{"formula": "CePm2PN5", "sg": "I4/mcm", "xc": "r²SCAN", "effective mass of electrons in the (001) plane [m0]": 26, "electron effective mass along c [m0]": 48}
{"formula": "Fe₂AuBr₈", "sg": "C2/m, monoclinic", "xc": "r2SCAN+U+rVV10", "effective electron mass at 9° to the [10−1] direction [m0]": 5.5, "effective electron mass in the b direction [m0]": 6.5, "effective electron mass at 30° to the [101] direction [m0]": 9.0}
{"formula": "MnP₄O₁₁", "sg": "P2₁/c, monoclinic", "xc": "r2SCAN+U", "effective mass of electrons at an angle of 5° to the normal of the (100) plane [m0]": 0.53, "effective electron mass in the b direction [m0]": 0.55, "electron effective mass at 5° from the c axis [m0]": 0.61}
{"formula": "Li₂TaO₃", "sg": "C2/m, monoclinic", "xc": "r²SCAN", "effective electron mass at 13° to the [10−1] direction [m0]": 1.3, "effective electron mass at 13° to the [101] direction [m0]": 2.0, "effective electron mass in the b direction [m0]": 3.8}
{"formula": "Na₂Nb₂MoS₆", "sg": "R32, rhombohedral", "xc": "r²SCAN", "effective mass of electrons in the (001) plane [m0]": 0.70, "electron effective mass along c [m0]": 0.77}
{"formula": "FeOCl-type ZrNBr", "xc": "r2SCAN+rVV10", "effective electron mass in the b direction [m0]": 0.34, "electron effective mass along the a axis [m0]": 0.37}
{"formula": "Y(SeO₃)₂", "sg": "P2₁/c, monoclinic", "xc": "r²SCAN", "effective electron mass in the b direction [m0]": 5.2, "conduction-band effective mass at 11° from the normal to the (001) plane [m0]": 11, "effective mass mn* for electrons 11° away from the a axis [m0]": 37}
{"formula": "InPO4", "sg": "C2221", "xc": "r²SCAN", "effective electron mass in the b direction [m0]": 0.47, "electron effective mass along c [m0]": 0.52, "electron effective mass along the a axis [m0]": 0.54}
{"formula": "AsS₅F", "sg": "P1, triclinic", "xc": "r2SCAN+rVV10", "effective mass mn* for electrons 5° away from the a axis [m0]": 0.38, "effective electron mass along a direction 8° from [010] [m0]": 0.96, "conduction-band effective mass at 4° from the normal to the (001) plane [m0]": 2.2}
{"formula": "AgHgSe", "sg": "C2/m", "xc": "r2SCAN+rVV10", "effective electron mass at 17° to the [10−1] direction [m0]": 0.13, "effective electron mass in the b direction [m0]": 0.64, "me* along [101] [m0]": 1.8}
{"formula": "PuNbO₆", "sg": "R-3, rhombohedral", "xc": "r²SCAN", "effective mass of electrons in the (001) plane [m0]": 1.3, "electron effective mass along c [m0]": 1.1}
{"formula": "RuSeS", "sg": "Pmn2₁, orthorhombic", "xc": "r²SCAN", "effective electron mass in the b direction [m0]": 0.41, "electron effective mass along the a axis [m0]": 0.43, "electron effective mass along c [m0]": 2.9}